Simulation summary

When CuMgZnAlS4 (I-4) is calculated with optB88-vdW, the conventional cell volume (Z = 2) is 323.9 Å³.

We ran DFT (r2SCAN) on LaY$_2$ScP$_4$ (P2/m) and found that its cell volume V (8 atoms) is 185.7 Å³ and its volume per atom is 23.21 Å³.

When LaAsO4 (I41/a) is calculated with DFT-LDA, the volume of the conventional unit cell (Z = 4) is 309.4 Å³.

When KSbS$_2$ (R$\bar{3}$m) is calculated with TPSS, the unit cell volume (hexagonal axes) is 318.1 Å³ and the number of formula units Z is 3.

When SnSi$_5$C$_6$ (P3m1) is calculated with DFT (PBE), the unit cell volume is 137.0 Å³ and the number of atoms in the cell is 12.

We ran DFT (PBEsol) on InAl$_2$PAs$_2$ (Imm2) and found that its conventional cell volume (12 atoms) is 283.5 Å³.

When Cs$_3$Pu$_2$ZrSe$_6$ (C2/m) is calculated with r2SCAN+rVV10, the volume of the unit cell (24 atoms) is 766.6 Å³.

We ran GFN1-xTB (tight binding) on InGa$_2$N$_3$ (C222) and found that its cell volume V is 339.3 Å³ and its number of formula units Z is 4.

When Er$_4$SiSe$_3$ (I4/mmm) is calculated with r2SCAN+rVV10, the unit cell volume is 367.7 Å³, the number of atoms in the cell is 16 and the volume per atom is 22.98 Å³.

When Sc$_3$SiTe$_2$ (Immm) is calculated with PET-OMAD-S (machine-learned potential), the conventional cell volume (12 atoms) is 275.0 Å³.

We ran DFT-LDA on SnS2 (P42/nmc) and found that its unit cell volume is 142.9 Å³ and its number of formula units Z is 2.

We ran DFT (r2SCAN) on Cs$_2$NbOF$_5$ (I4mm) and found that its conventional cell volume is 389.3 Å³ and its number of formula units Z is 2.

When Fe$_2$Co$_2$Al (R$\bar{3}$m) is calculated with DFT (r2SCAN), the cell volume (hexagonal axes, 15 atoms) is 174.1 Å³.

We ran DFT (r2SCAN) on Ti$_4$MoNi$_3$ (Cmmm) and found that its conventional cell volume (Z = 4) is 446.7 Å³.

When cubic BAs (F-43m) is calculated with r2SCAN+rVV10, the volume of the unit cell (Z = 4) is 108.9 Å³.

When HfPtSi (Pnma) is calculated with vdW-DF3-opt1, the volume of the conventional unit cell (12 atoms) is 190.9 Å³ and the volume per atom is 15.90 Å³.